DFT results

Compound  Space group  Theory  Result
TiWSi  P3m1  DFT-PBE  unit cell volume (3 atoms) 48.35 Å³
In2AlPSb2  #1  r2SCAN0+SOC  cell volume V 175.0 Å³; number of formula units Z 1
Pb2MgCrO6  #87  PET-MAD-S 1.6 (machine-learned potential)  cell volume V (Z = 2) 233.2 Å³
Ti2Ag  I4/mmm  EAM (force field)  unit cell volume (6 atoms) 107.4 Å³